Simulation summary

r2SCAN meta-GGA run on Ba1 K2 O7 Sb2 (No. 139) finished: Sb 5p PDOS per atom integrated over occupied states = 1.1, occupied Sb 5p band center relative to the valence band maximum = -4.76 eV, O 2p PDOS per atom integrated over occupied states = 5.2, occupied O 2p band center relative to the valence band maximum = -1.94 eV
r2SCAN meta-GGA run on As3 Be2 P1 Si2 (No. 5) finished: elastic shear modulus = 67.0 GPa, Young's modulus (Y) = 160 GPa, Poisson's ratio = 0.20, density = 3.73 g cm⁻³, K = 87.7 GPa, A^U = 0.28
r2SCAN meta-GGA run on Y2Zn2Te (P-6m2) finished: Te 5p PDOS per atom integrated over occupied states = 4.6, occupied Te 5p band center relative to the Fermi level = -3.70 eV
r2SCAN meta-GGA run on Au1 Pd14 Zn1 (No. 38) finished: magnetic moment at the Au site = 0.03 Bohr magnetons
BLYP run on Ag1 Cu3 Ga3 (No. 107) (remark: doubtful: it includes the strain energy of another functional's geometry) finished: ΔH_f = 0.14 eV atom⁻¹
r2SCAN meta-GGA run on N6 Nb5 (No. 193) finished: resistivity × MFP, worst axis = 20.8 ×10⁻¹⁶ Ω m²
r2SCAN with HSE06 band edges run on Al2 Ca2 O5 (No. 69), point defect O_{i} (remark: further charges may be stable) finished: charge-state transition level (0/-) referenced to the VBM = 2.18 eV, charge-state transition level (0/-) under the CBM = 2.98 eV, charge-state transition level (-/2-) referenced to the VBM = 2.28 eV, charge-state transition level (-/2-) under the CBM = 2.87 eV
r2SCAN meta-GGA run on Ca1 Hf2 Pd3 (No. 123) finished: ratio of absorption cross-section to particle volume for a small sphere suspended in water at wavelengths of 400 to 700 nm = 28 μm²/μm³, ratio of absorption cross-section to particle volume for a small sphere suspended in water at wavelengths of 700 to 1350 nm = 6.6 μm²/μm³
r2SCAN+U run on Fe2 O12 Se4 Sr1 (No. 10) finished: DOS effective mass m_d* of the conduction band = 12 m_0, conduction band effective density of states N_c at 300 K = 1e+21 cm⁻³, energy of the next same-spin conduction band above the lowest conduction band = 0.06 eV, effective mass (holes) = 8.6 m_0, hole density-of-states effective mass = 6.3 m_0, 300 K effective density of valence-band states N_V = 3.9e+20 cm⁻³
r2SCAN meta-GGA run on Si1 Ta5 (No. 65) finished: Ta 5d PDOS at E_F (states/eV/Ta atom) = 0.55, Si 3p PDOS at E_F (states/eV/Si atom) = 0.094
MACE-MPA-0 (machine-learned potential) run on LuNi2Ge2 (I4/mmm) finished: ΔH_f = -0.65 eV atom⁻¹
r2SCAN meta-GGA run on Cu2 Nb1 Pd9 (No. 123) finished: plasma energy ħω_p = 3.34 eV, √⟨v_F²⟩ = 2.57 ×10⁵ m/s, product of resistivity and mean free path = 13.9 ×10⁻¹⁶ Ω m², minimum plasma frequency = 3.17 eV, highest plasma frequency ω_p in any direction = 3.42 eV, resistivity–mean free path product along the best axis = 12.9 ×10⁻¹⁶ Ω m²
r2SCAN meta-GGA run on Ba3 La1 O9 Ru2(10-10) surface (No. 194), a half-occupied layer of Ba2La2 termination above O, from the bulk band edges finished: VBM depth below vacuum = 2.27 eV
r2SCAN+rVV10 run on Cs2AgBiCl6 double perovskite finished: highest nuclear quadrupole resonance frequency of chlorine = 11.6 MHz
r2SCAN and r2SCAN+rVV10 run on Al1 Ga1 Se3 (No. 9) finished: highest polar longitudinal optical phonon frequency = 430 1/cm
r2SCAN+rVV10 run on Br2 I1 Sc1 (No. 12) finished: calculated 1L band gap = 2.95 eV, calculated smallest direct gap of the isolated layer = 2.97 eV, calculated E_g (monolayer, with SOC) = 2.76 eV
r2SCAN meta-GGA run on Co1 Sn2 Y1 (No. 63) finished: K_0 = 87 GPa
r2SCAN meta-GGA run on Al1 Nb1 Pd1 (No. 63) finished: spectral extent of optical hyperbolicity = 0.00 eV, mean ε2 over 800–2500 nm (interband only, no Drude term) = 37
HSE06 + SOC run on Al0.1875Ga0.8125N/In0.1875Al0.5Ga0.3125N on Al0.1875Ga0.8125N(0001) finished: conduction band discontinuity ΔE_c (positive if higher in In0.1875Al0.5Ga0.3125N) = -0.196 eV, calculated energy gap of Al0.1875Ga0.8125N = 3.60 eV, calculated energy gap of In0.1875Al0.5Ga0.3125N = 3.38 eV
r2SCAN+rVV10 and r2SCAN run on Ga2 Se2 Te1 (No. 109) finished: frequency of the most intense IR-active phonon = 201 1/cm, infrared intensity I_IR of the strongest IR-active phonon = 463 km/mol, total infrared absorption intensity = 808 km/mol, highest polar longitudinal optical phonon frequency = 295 1/cm
r2SCAN meta-GGA run on Hf1 Rh8 (No. 139) finished: CIELAB lightness L* = 87, color coordinate a* = 1, color parameter b* = 6, chroma (C*_ab) = 6
r2SCAN with HSE06 band edges run on Cu1 Se2 Y1 (No. 12), point defect Ni_{Cu}, growth conditions giving the lowest defect formation energy finished: formation energy with the Fermi level at midgap = 0.72 eV
HSE06 hybrid DFT run on F6 Ga1 Lu1 (No. 148) finished: calculated energy band gap = 8.78 eV
r2SCAN+rVV10 run on Cs1 Nd1 O2 (No. 194), temperature: 300 finished: lattice contribution to the c-axis thermal conductivity at 300 K from Boltzmann transport theory at the r2SCAN level = 4.41 W m-1 K-1
r2SCAN meta-GGA run on Ca2 Ga1 Ir2 (No. 15) finished: ΔH_f = -0.64 eV atom⁻¹
HSE06 hybrid DFT run on Cd29 Li2 Sn2 Te32 (No. 115) finished: calculated energy gap including spin-orbit interaction = 1.01 eV
r2SCAN+rVV10 run on Ba1 F10 S2 (No. 15) finished: energy above the convex hull = 84 meV per atom, E_coh per atom = 3.62 eV atom⁻¹, density = 3.51 g cm⁻³
r2SCAN meta-GGA run on Ag1 Ca8 N4 (No. 87) finished: magnetic moment at the N site = 0.03 Bohr magnetons
r2SCAN meta-GGA run on Sb3 Se6 Y1 (No. 6) finished: K_0 = 19 GPa
r2SCAN meta-GGA run on Ba1 Ca6 Sr12 (No. 148) finished: E_coh per atom = 1.88 eV atom⁻¹, density = 2.37 g cm⁻³
HSE06+D3(BJ) run on Sn2S3Te (C2/m) finished: atomic volume = 24.5 Å^3/atom
r2SCAN meta-GGA run on Al1 Pd8 Pt2 (No. 12) finished: atomic volume = 14.8 Å^3/atom